1. TiZrW2N4 (Amm2): PBEsol+DMFT Sommerfeld coefficient 3.408 mJ/(mol K²)
2. Ba3Sc2O5Se (#123): r2SCAN isochoric heat capacity CV at T = 50 K 66 J/(mol K), isochoric heat capacity CV at T = 100 K 133 J/(mol K), isochoric heat capacity CV at T = 200 K 206 J/(mol K), isochoric heat capacity CV at T = 298 K 235 J/(mol K), isochoric heat capacity CV at T = 600 K 263 J/(mol K), isochoric heat capacity CV at T = 1000 K 271 J/(mol K)
3. HfZrCN (#123): r2SCAN lowest zone-centre optic mode frequency (negative when imaginary) 184.9 cm^-1, mean coefficient of linear thermal expansion at room temperature 6.034 ppm/°C, linear thermal expansivity normal to the c-axis at room temperature 6.243 ppm/°C, linear expansion coefficient α∥c at room temperature 5.617 ppm/°C, mean Gruneisen parameter ⟨γ⟩ (300 K) 1.796, Cp at room temperature 78.20 J/(mol K)
4. LaCuI (#164): r2SCAN+rVV10 ΔE_hull 33 meV/atom, cohesive energy (E_coh) 4.17 eV/atom, DOS at EF 0.54 per eV per atom, Sommerfeld constant without mass enhancement 3.84 mJ/(mol K²), D_calc 5.98 g/cm3, SOC-corrected formation energy -0.894 eV/atom
5. Zr5AlPb2 (I4/mcm): r2SCAN ΔE_hull 0.0 meV/atom, cohesive energy (E_coh) 5.15 eV/atom, DOS at EF 0.85 per eV per atom, Sommerfeld constant without mass enhancement 16.00 mJ/(mol K²), D_calc 8.33 g/cm3, SOC-corrected formation energy -0.452 eV/atom
6. Hf2CoSn(100) slab (#11), 10.9-Å-thick slab: PBEsol+DMFT Sommerfeld coefficient 8.424 mJ/(mol K²)
7. HfMnRhIr (#216): r2SCAN ΔE_hull 0.0 meV/atom, cohesive energy (E_coh) 6.37 eV/atom, DOS at EF 0.26 per eV per atom, Sommerfeld constant without mass enhancement 2.40 mJ/(mol K²), D_calc 13.91 g/cm3, SOC-corrected formation energy -0.830 eV/atom
8. Ta3MoCo2 (#42): PBEsol+DMFT (remark: doubtful: differences from other cells or methods may come from unequal k-meshes, smearings or other settings) Sommerfeld coefficient 12.828 mJ/(mol K²)
9. Sr2Rh4AgSb3 (#115): r2SCAN ΔE_hull 7 meV/atom, cohesive energy (E_coh) 4.24 eV/atom, DOS at EF 0.64 per eV per atom, Sommerfeld constant without mass enhancement 15.1 mJ/(mol K²), D_calc 8.17 g/cm3, SOC-corrected formation energy -0.655 eV/atom
10. CrRu3Al2 (#65): PBEsol+DMFT Sommerfeld coefficient 24.054 mJ/(mol K²)
11. Sc2Te3 (#15): r2SCAN lowest zone-centre optic mode frequency (negative when imaginary) 45.77 cm^-1, mean coefficient of linear thermal expansion at room temperature 12.83 ppm/°C, mean Gruneisen parameter ⟨γ⟩ (300 K) 1.198, Cp at room temperature 121.85 J/(mol K), entropy S at T = 298.15 K 201.90 J/(mol K)
12. CsSr2Cl5 (#71): r2SCAN+rVV10 isochoric heat capacity CV at T = 50 K 84.8 J/(mol K), isochoric heat capacity CV at T = 100 K 148.8 J/(mol K), isochoric heat capacity CV at T = 200 K 184.0 J/(mol K), isochoric heat capacity CV at T = 298 K 192.0 J/(mol K), isochoric heat capacity CV at T = 600 K 197.6 J/(mol K), isochoric heat capacity CV at T = 1000 K 199.2 J/(mol K)
13. Tl2RhW3O12 (#12): r2SCAN ΔE_hull 70 meV/atom, cohesive energy (E_coh) 5.58 eV/atom, DOS at EF 0.04 per eV per atom, Sommerfeld constant without mass enhancement 1.6 mJ/(mol K²), D_calc 7.78 g/cm3, SOC-corrected formation energy -1.799 eV/atom
14. Na2PdPb (#12): r2SCAN ΔE_hull 22 meV/atom, cohesive energy (E_coh) 2.53 eV/atom, DOS at EF 0.42 per eV per atom, Sommerfeld constant without mass enhancement 4.00 mJ/(mol K²), D_calc 5.85 g/cm3, SOC-corrected formation energy -0.273 eV/atom
15. ThCr2Si2-type NdCo2P2: PBEsol+DMFT Sommerfeld coefficient 33.570 mJ/(mol K²)
16. ScMgAg (#62): r2SCAN ΔE_hull 24 meV/atom, cohesive energy (E_coh) 3.04 eV/atom, DOS at EF 0.79 per eV per atom, Sommerfeld constant without mass enhancement 5.55 mJ/(mol K²), D_calc 4.73 g/cm3
17. Ag14AuAs (#38): r2SCAN ΔE_hull 39 meV/atom, cohesive energy (E_coh) 2.88 eV/atom, DOS at EF 0.29 per eV per atom, Sommerfeld constant without mass enhancement 10.7 mJ/(mol K²), D_calc 10.61 g/cm3, SOC-corrected formation energy 0.023 eV/atom
18. AgZn with 2/10 of the Ag sublattice occupied by Cu and 2/10 of the Zn sublattice by Bi: r2SCAN (remark: it fails the test of stability) volume change on formation from the elements -2.62 %, formation enthalpy 0.0467 eV/atom, energy above competing phases 0.0940 eV/atom
19. CoIr3 (I4/mmm), on the lattice of CoPt3: PBEsol+DMFT Sommerfeld coefficient 18.992 mJ/(mol K²)
20. Sc4MgSb5 (Immm): r2SCAN+rVV10 ΔE_hull 59 meV/atom, cohesive energy (E_coh) 4.19 eV/atom, DOS at EF 0.27 per eV per atom, Sommerfeld constant without mass enhancement 6.4 mJ/(mol K²), D_calc 5.32 g/cm3, SOC-corrected formation energy -0.931 eV/atom
21. Ba4RhCu (#10): r2SCAN+rVV10 ΔE_hull 73 meV/atom, cohesive energy (E_coh) 3.22 eV/atom, DOS at EF 0.51 per eV per atom, Sommerfeld constant without mass enhancement 7.26 mJ/(mol K²), D_calc 4.56 g/cm3
22. fcc Co: r2SCAN isobaric heat capacity at room temperature 23.6 J/(mol K), specific heat (300 K) 0.401 J/g·K, electronic contribution to the heat capacity 0.5 J/(mol K); vs expt.: Co (phase not stated): heat capacity = 25.4 J/(mol K) (288 to 373 K, mean over the temperature range)
23. Ca5PdAg2 (#55): r2SCAN ΔE_hull 35 meV/atom, cohesive energy (E_coh) 2.87 eV/atom, DOS at EF 0.55 per eV per atom, Sommerfeld constant without mass enhancement 10.48 mJ/(mol K²), D_calc 3.76 g/cm3
24. MgY2Pd3 (#123): PBEsol+DMFT Sommerfeld coefficient 5.946 mJ/(mol K²)